Calculated properties

CsTlInCl₃ (space group C2/m) by r2SCAN+rVV10 → formation energy per atom -1.5 eV/atom
BaCeN2 (space group P63/mmc) by DFT-r2SCAN → bulk modulus K 114 GPa
BaAg₆Al₂ (space group C2/m) by DFT-r2SCAN → density ρ 7.15 g/cm³, crystal binding energy relative to isolated atoms 3.03 eV/atom, density of states at the Fermi energy 0.375 per eV per atom
Bi₂MgO₄ (space group C2/m), point defect Mg_Bi by r2SCAN with HSE06 band edges → (0/1-) thermodynamic transition level above the valence band edge 0.75 eV, (0/1-) thermodynamic transition level below the conduction band edge 2.48 eV
GdCu₆O₈Cl (space group Fm3̄m) by r2SCAN+U → density ρ 5.91 g/cm³, signed distance to the hull of all other phases (positive above) 3 meV atom⁻¹, density of states at the Fermi energy 0.19 per eV per atom
Fe3PbGe2 (space group P-6m2) by r2SCAN+rVV10 → net magnetic moment μ 1.2 μ_B/atom
IrP3O9 (space group Cc) by DFT-HSE06 → calculated bandgap 4.3 eV
NbVFe₂Sb₂ (space group Pm) by DFT-r2SCAN → Nb 4d partial density of states at the Fermi level per eV per Nb atom 0.007, V 3d partial density of states at the Fermi level per eV per V atom 0.018, Fe 3d partial density of states at the Fermi level per eV per Fe atom 0.017, Sb 5s partial density of states at the Fermi level per eV per Sb atom 0.00, Sb 5p partial density of states at the Fermi level per eV per Sb atom 0.001
RhCu₂Au (space group P4/mmm) by DFT-r2SCAN → small-sphere absorption in water over the 400–700 nm range 16 μm²/μm³, small-sphere absorption in water over the 700–1350 nm range 3.8 μm²/μm³
NiRhIrPd (space group P4mm) by DFT-r2SCAN → shear modulus 123 GPa, Young's modulus (Y) 316 GPa, negative ratio of transverse to axial strain 0.28, density ρ 14.2 g/cm³, bulk modulus (K) 243 GPa, AU 0.36
wurtz-stannite Ag₂CdGeS₄, p-type conduction by r2SCAN+SOC (remark: The undoped crystal's own electrons and holes change the coefficient by 10 μV/K or more up to 10¹⁸ per cm³ at 900 K, and the second set's often at heavier doping and lower temperature too. Those values hang on the gap, and on giving electrons and holes the same relaxation time. r2SCAN usually makes a gap too narrow. HSE06 gives these bands a gap of 1.75 eV) → (PF/τ)_max (300 K) 9.2 ×10¹⁰ W/(m K² s), (PF/τ)_max (600 K) 24 ×10¹⁰ W/(m K² s), (PF/τ)_max (900 K) 35 ×10¹⁰ W/(m K² s)
MoO₂ (101) [P4₂/mnm] on Ta₂Ni (110) [I4/mcm] by r2SCAN+rVV10 → interface separation energy 4.37 J/m², d_min (film–substrate) 2.00 angstrom
CoRu₃ (space group P6₃/mmc) by DFT-r2SCAN → current spin polarization P (majority minus minority) 0.00 %, minimum directional plasma frequency 4.47 eV, free-carrier plasma frequency along the direction where it is highest 5.08 eV, ρλ 8.1 10⁻¹⁶ Ω m², best-axis ρλ product 7.0 10⁻¹⁶ Ω m², resistivity scaling figure of merit ρ0 × λ (worst axis) 8.9 10⁻¹⁶ Ω m²
SrCd₂Cl₆ (space group Pbcn) by r2SCAN+rVV10 → density ρ 3.81 g/cm³, signed distance to the hull of all other phases (positive above) 19 meV atom⁻¹, crystal binding energy relative to isolated atoms 3.30 eV/atom
FrKH₂ (space group R3̄m) by r2SCAN+rVV10 → K 3p PDOS per atom integrated over occupied states 6.0, barycentre of the filled part of the K 3p band referenced to the valence band edge Ev -13.39 eV, H 1s PDOS per atom integrated over occupied states 1.6, barycentre of the filled part of the H 1s band referenced to the valence band edge Ev -0.75 eV
Ca₂Cd₂TeSe₃ (space group C2) by HSEsol → calculated lowest direct bandgap 2.66 eV, calculated energy gap including spin-orbit interaction 2.52 eV, density ρ 4.25 g/cm³, signed distance to the hull of all other phases (positive above) 208 meV atom⁻¹
Zr₇Mo (space group P4/mmm) by DFT-r2SCAN → atomic volume 22 Å³ per atom
LaPdGa (space group Pnma) by DFT-r2SCAN → shear modulus 22.7 GPa, Young's modulus (Y) 62.5 GPa, negative ratio of transverse to axial strain 0.38, density ρ 8.03 g/cm³, bulk modulus (K) 83.3 GPa, AU 0.84
C₁₈H₈N₄O₂ (space group P2₁/c) by r2SCAN+D3(BJ) (remark: without LO-TO splitting) → ω_max(Γ) 3213 1/cm
Cu₂AlInS₄ (space group C2) by B3PW91 → median optical excitation energy 7.239 eV
FeSn₂(CN)₆ (space group P3̄) by r2SCAN+rVV10 → shear modulus 17.5 GPa, Young's modulus (Y) 42.1 GPa, negative ratio of transverse to axial strain 0.20, density ρ 3.25 g/cm³, bulk modulus (K) 21.8 GPa, AU 3.3
Rb₃Ho₂TmTe₆ (space group C2/m) by r2SCAN+rVV10 → E(VB) − E(VB−1) 0.00 eV
CrPd12Cu3 (space group P4/mmm) by DFT-r2SCAN → density of states at the Fermi level 1.15 per eV per atom
Na₂PbVCl₈ (space group P2/m) by r2SCAN+U+rVV10 shifted to the HSE06 gap → calculated absorption edge offset above Eg 0.01 eV, E_onset (direct absorption, α = 10/μm) 0.77 eV, absorption coefficient at 589 nm from direct transitions 6.5 per μm, maximum theoretical PV efficiency for a 0.5-micrometer-thick absorber (direct absorption only) 24.2 %
Ag₃Sn (space group Imm2) by DFT-r2SCAN → Fermi-level density of states g(EF) in the presence of SOC 0.28 per eV per atom
Cu₃Al₃SiSe₈ (space group P4̄) by optPBE-vdW → formation energy per atom -0.6 eV/atom
Co2Rh4Be3Al2 (space group I4/mmm) by DFT-PBEsol → atomic volume 11 Å³ per atom
Ba₃Rh₂In₂ (space group Pbcm) by DFT-r2SCAN → formation energy per atom -0.5 eV/atom
Fe₅Al₄Si (space group C2/m) by DFT-r2SCAN → density ρ 5.83 g/cm³, signed distance to the hull of all other phases (positive above) 66 meV atom⁻¹, crystal binding energy relative to isolated atoms 4.43 eV/atom, density of states at the Fermi energy 0.66 per eV per atom
La₂CuAlO₆ (space group R3̄) by r2SCAN+U → calculated EP at the smallest direct gap 0.00 eV, calculated energy of the absorption threshold above the fundamental gap 0.16 eV, birefringence at a wavelength of 589 nm 0.241, real refractive index (589 nm) 2.14
Zr₄S₃SeTe₄ (space group P3m1), fixed Sn₄S₃SeTe₄ cell by HSEsol+SOC (remark: doubtful: the gap is so narrow that the bands may be crossed or inverted) → calculated bandgap 0.1 eV
RbTlCdCl6 (space group P312) by r2SCAN+rVV10 → electric field gradient Vzz at Cd 0.26 ×10²¹ V/m², electric field gradient asymmetry η at the cadmium nucleus 0.00, electric field gradient Vzz at Cl 10.9 ×10²¹ V/m², electric field gradient asymmetry η at the chlorine nucleus 0.96, absolute value of the nuclear quadrupole coupling constant of chlorine 21.5 MHz, highest-frequency Cl NQR line 12.3 MHz